Within r2SCAN meta-GGA, In2B2N2SbAs (Cm) is found to have a volume of the unit cell of 257.7 Å³ and a number of formula units Z of 2.
Within vdW-DF3-opt1, L21 AlHfNi₂ is found to have a volume of the unit cell (Z = 4) of 220.2 Å³ and a volume per atom of 13.76 Å³.
Ge₇Ni₂Os₂SiY₄ (Cm, No. 8) was studied in HSE06 hybrid DFT (remark: doubtful: this method may have relaxed the cell to another structure than the given one), where its volume of the unit cell (32 atoms) equals 586.5 Å³ and its volume per atom equals 18.33 Å³.
Mn₂Au₃Cu intermetallic (P4/mmm, No. 123) was studied in r2SCAN meta-GGA, where its volume of the unit cell equals 94.63 Å³, its number of atoms in the cell equals 6 and its volume per atom equals 15.77 Å³.
Within r2SCAN+rVV10, Zn₃(PO₄)₂·8H₂O (C2/m, No. 12) is found to have a volume of the unit cell of 579.4 Å³ and a number of formula units Z of 2.
Within r2SCAN meta-GGA, SrPt₄Bi₆ intermetallic (C2/c, No. 15) is found to have a volume of the unit cell of 1204 Å³ and a number of atoms in the cell of 44.
Within r2SCAN meta-GGA, thallium strontium zinc fluoride (Tl₂SrZnF₆) (C2/m, No. 12) is found to have a volume of the unit cell of 336.2 Å³ and a number of formula units Z of 2.
Within GFN1-xTB (tight binding), wurtzite gallium monophosphide (P6₃mc, No. 186) is found to have a volume of the unit cell of 90.14 Å³ and a number of formula units Z of 2.